Simulation summary

Calculations on CrVO4 [P21] with r2SCAN+U yield a hole effective mass at 3° from [101] of 2.0 m_e, an effective hole mass parallel to b of 4.2 m_e and a hole effective mass at 4° from [10−1] of 4.9 m_e.
With r2SCAN+U, we obtain for Sr2NiSbO6 [I4/m] an avg. spin mag. moment per Ni (own + induced) of 1 Bohr magnetons.
With r²SCAN, we obtain for Ce3Pt3InSn2 [Amm2] a number of electrons in occupied 5p states per Sn atom of 2.7 and an occupied Sn 5p band center relative to the Fermi level of -2.90 eV.
Calculations on an orthorhombic Sr2Ta2O7(010)/cubic TiCoSb(110) junction with r2SCAN+rVV10 yield an ideal work of separation of 1.11 J/m2, a shortest interatomic distance across the interface of 1.99 Å and an interfacial dipole energy of -0.86 eV.